DFT results

Compound  Space group  System  Theory  Remark  Result
CaAg₂ZrF₈  Pmmm, No. 47  -  r²SCAN  -  energy above hull 61 meV/atom; cohesive energy 4.81 eV/atom; density 4.97 g/cm³
Pb9(ClO4)2F16  R-3  -  r²SCAN+rVV10  -  field gradient Vzz (Cl) 0.46 ×10²¹ V/m²; field gradient's asymmetry (Cl) 0.00; quadrupole coupling size (Cl) 0.915 MHz; highest NQR line (Cl) 0.458 MHz
ordered In₀.₅Ga₀.₂₅Al₀.₂₅Te(100)  I-42m, No. 121  12.4 Å film  HISS  -  surface ionization energy 5.64 eV
Zr₈AgAuIn₂  C2/m, No. 12  +1% biaxial strain in the (001) plane  PET-MAD-S 1.6 (machine-learned potential)  doubtful: it relaxed to a cell whose proportions differ from the given one's by over 8%  energy relative to the unstrained cell 0.252 meV/atom; mean in-plane stress, positive in tension 0.111 GPa
SrFeOS  P21/m  -  r²SCAN and HSE06  -  electronic permittivity 4.69; ionic permittivity 12.7; refractive index 2.16; birefringence 0.027; reflectance below the gap 0.135; electronic polarisability 9.43 Å³ per formula unit
CaSn₂O₃  Pnma, No. 62  mobile electrons  r²SCAN + SOC  -  highest power factor over relaxation time (300 K) 4.0 ×10¹⁰ W/(m K² s); highest power factor over relaxation time (600 K) 10 ×10¹⁰ W/(m K² s); highest power factor over relaxation time (900 K) 17 ×10¹⁰ W/(m K² s)
Rb3Ce2AcSe6  C2/m  -  r²SCAN+rVV10  -  field gradient Vzz (Ac) 13.2 ×10²¹ V/m²; field gradient's asymmetry (Ac) 0.00
Cs₂PbSn₂Te₄(010)  C2/m, No. 12  6.6 Å film  HSE  -  theoretical band gap 1.55 eV
MoSi2-type Au₂Al  -  substitutional Fe impurity at the Al site, 1 in 9  HSE  -  density of states within about 0.4 eV of the Fermi level 0.213 states/eV per atom; spin polarisation near the Fermi level -1.95 %; net spin moment of the cell 3.819 μB; largest spin moment on one atom 3.564 μB
BaHfN2  P4/nmm  -  PBEsol, with HSE06's band energies  -  acoustic phonons' share of the electrons' resistance, to the nearest 5% 5 %; momentum relaxation time of electrons 14 fs; electron mobility from full matrix elements, along the best axis 120 cm²/(V s); size of the Seebeck coefficient with 10¹⁸ electrons per cm³, by that model 420 μV/K; electrons' density-of-states mass on HSE06's bands 0.93 mₑ; electron mobility in the basal plane, where the crystal is tetragonal, trigonal or hexagonal 120 cm²/(V s)
Ti₆NiRh  I4/mmm, No. 139  -  r²SCAN  -  mean Bader charge (Ti) 0.56 e; mean Bader charge (Ni) -1.26 e; mean Bader charge (Rh) -1.87 e
LiHf₃Re₂  Fd-3m, No. 227  -  r²SCAN  -  density 14.41 g/cm³; energy above competing phases 215 meV/atom; cohesive energy 5.99 eV/atom; states at Fermi level 0.87 per eV per atom
TiCoPdGa  F-43m, No. 216  -  r²SCAN  -  wavelength (dip in reflectance) 700 nm; reflectance (dip in reflectance) 45 %
Y₂ZnAl₃  P3m1, No. 156  -  optB88-vdW  doubtful: it includes the strain energy of another functional's geometry  formation energy -0.56 eV per atom
Sr₄AgF₁₀  R-3m, No. 166  -  r²SCAN  -  mean field temperature 3.2 K; Curie Weiss temperature 3.2 K
C8H6Br2HgN4  P21/c  -  r²SCAN+rVV10  -  nearest neighbours (C–H) 1.08 Å; nearest neighbours (C–N) 1.33 Å; nearest neighbours (Hg–Br) 2.54 Å
RbNa₂Te₂  P2₁/m, No. 11  -  r²SCAN+rVV10  -  reflectance (450 nm) 21 %; reflectance (550 nm) 16 %; reflectance (633 nm) 13 %; reflectance (650 nm) 12 %
HgCdTe2  Pmn21  -  r²SCAN+rVV10  -  electron density of states mass 0.037 m_e; effective density of conduction states at 300 K 1.8e+17 per cm³; distance to the next conduction band 0.88 eV; hole mass 0.68 m_e; hole density of states mass 0.87 m_e; effective density of valence states at 300 K 2e+19 per cm³
AgAlF₆  R-3, No. 148  -  GGA-PBEsol  -  formation energy -2.15 eV per atom
ordered In₀.₂Ga₀.₄Al₀.₄As  Imm2, No. 44  -  DFT-LDA  -  theoretical smallest direct gap 0.797 eV
ordered Cd₀.₅Zn₀.₅Te₀.₇₅Se₀.₂₅  C2, No. 5  mobile electrons  HSE06 + SOC  -  Seebeck coefficient at 300 K (doping 1e+18 per cm³) -219 μV/K; Seebeck coefficient at 300 K (doping 1e+19 per cm³) -74 μV/K
YSc₃  P-6m2, No. 187  -  r²SCAN  -  electrons per atom (filled shells, Y 4d) 2.2; band centre from the Fermi level (filled shells, Y 4d) -1.14 eV; electrons per atom (filled shells, Sc 3d) 1.8; band centre from the Fermi level (filled shells, Sc 3d) -0.91 eV
Fm-3m TaN (100) with a Fm-3m NdS (100) overlayer, fit 2  -  -  r²SCAN+rVV10  -  work of separation 1.01 J/m²; shortest distance across 2.63 Å; contact potential -0.842 eV
PdSnTe₃  P2₁/m, No. 11  -  r²SCAN+rVV10  -  states at the Fermi level 0.36 per eV per atom
Zn5Mn4O9  Cmc21  -  r²SCAN  -  formation energy -1.75 eV per atom
CuAuZnAl  F-43m, No. 216  -  r²SCAN  -  colour CIELAB (L*) 84; colour CIELAB (a*) -1; colour CIELAB (b*) 0.00; colour CIELAB (C*) 1
K3Sm2SbTe6  C2/m  -  r²SCAN+rVV10  -  hole mass (at 3° from a) 0.93 m_e; hole mass (along b) 1.0 m_e; hole mass (at 3° from the normal to the ab plane) 10 m_e
LaTi0.625Y0.375O3  Pnma  random alloy  r²SCAN+U  -  mixing energy 27.7 meV/atom; interaction parameter 0.591 eV per shared site; density 6.09 g/cm³
ordered Hf₀.₅Zr₀.₅O₂  Pc, No. 7  substitutional Si impurity at the Hf site complexed with a substitutional Al impurity at the Hf site, an ordered alloy  HSE  the host may rearrange around Al_Hf–Si_Hf(+1)  transition level above valence band (+1/0) 0.76 eV; transition level below conduction band (+1/0) 4.83 eV
GaNbO₄ (gallium niobate)  I-4, No. 82  -  r²SCAN+rVV10  -  mean Bader basin volume (Ga) 9.1 Å³; mean Bader basin volume (Nb) 12.0 Å³; mean Bader basin volume (O) 20.1 Å³
P-4m2 AlGaAs2(001) [zincblende (100)] on Cmc21 SrBi2Ta2O9(100)  -  -  r²SCAN+rVV10  -  shortest distance across 1.88 Å
Na₄La₃CeSe₈  R-3m, No. 166  -  r²SCAN+rVV10  -  field gradient Vzz (La) 3.40 ×10²¹ V/m²; field gradient's asymmetry (La) 0.08; quadrupole coupling size (La) 17.0 MHz; highest NQR line (La) 3.63 MHz